First-principles data

layered LiCoO2 [R-3m], holes by r2SCAN+U with spin–orbit coupling => absolute Seebeck coefficient S(T = 600 K) at doping level N = 1e+18 cm⁻³ 841 uV/K, absolute Seebeck coefficient S(T = 600 K) at doping level N = 1e+19 cm⁻³ 643 uV/K, absolute Seebeck coefficient S(T = 600 K) at doping level N = 1e+20 cm⁻³ 444 uV/K, absolute Seebeck coefficient S(T = 600 K) at doping level N = 1e+21 cm⁻³ 246 uV/K
Y1.5Sc0.5Si2O7 [C2/m], random alloy by hybrid DFT (HSE06) => calculated electronic band gap E_g with SOC included 6.53 eV
Li5SrMgBi3 intermetallic [R3m, #160], temperature: 600, bands: hse06, carriers: electrons, doping: 19 by AMSET without the carriers' screening of phonons (r2SCAN's bands fitted to HSE06's, with spin-orbit coupling) => Seebeck coefficient calculated with AMSET at 600 K and an electron concentration of 10¹⁹ cm⁻³ -370 uV/K, AMSET power factor at 600 K and optimal electron doping 25.7 μW/(cm K²), maximum n-type power factor along the best axis at 600 K (AMSET) 37.3 μW/(cm K²), thermoelectric power factor (PF) anisotropy ratio, best/worst axis, with electron doping optimised for the best axis (AMSET, T = 600 K) 14.3, maximum n-type thermoelectric figure of merit at 600 K for an assumed κ_L 0.93
SrCa14La intermetallic [P4/mmm, #123] by DFT (r2SCAN) => calculated band gap 0.00 eV